ilmenite-type LiNbO3, valence-band holes
functional: HSE06 + SOC
peak relaxation-time-normalized power factor at room temperature: 33 ×10¹⁰ W/(m K² s)
peak relaxation-time-normalized power factor at 600 K: 45 ×10¹⁰ W/(m K² s)
peak relaxation-time-normalized power factor at 900 K: 44 ×10¹⁰ W/(m K² s)